We ran r²SCAN on Ca2CuIn3 (Cm) and found that its stiffness coefficient c11 is 81.8 GPa, its stiffness coefficient c12 is 30.2 GPa, its stiffness coefficient c13 is 29.0 GPa, its stiffness coefficient c22 is 100 GPa, its stiffness coefficient c23 is 39.0 GPa and its stiffness coefficient c33 is 76.2 GPa. We ran r²SCAN on LaMoO5 (P21/c) and found that its stiffness coefficient c44 is 8.7 GPa, its stiffness coefficient c55 is 30.6 GPa, its stiffness coefficient c66 is 21.2 GPa, its stiffness coefficient c15 is -12.0 GPa, its stiffness coefficient c25 is -14.9 GPa and its stiffness coefficient c35 is -27.8 GPa. We ran r²SCAN on YCo3P2 (Pmmn) and found that its stiffness coefficient c11 is 275 GPa, its stiffness coefficient c12 is 139 GPa, its stiffness coefficient c13 is 107 GPa, its stiffness coefficient c22 is 319 GPa, its stiffness coefficient c23 is 112 GPa and its stiffness coefficient c33 is 343 GPa. When C16H12Cl2HgN4O2 (P-1) is calculated with r2SCAN+rVV10, the stiffness coefficient c24 is -1.6 GPa, the stiffness coefficient c25 is -2.2 GPa, the stiffness coefficient c26 is -1.8 GPa, the stiffness coefficient c34 is -3.2 GPa, the stiffness coefficient c35 is -7.7 GPa and the stiffness coefficient c36 is -1.3 GPa.